According to HSE06 hybrid DFT, Ca₂LaNbO₆ (I4/m) has a unit cell volume of 288.4 Å³, a number of atoms in the cell of 20 and a volume per atom of 14.42 Å³.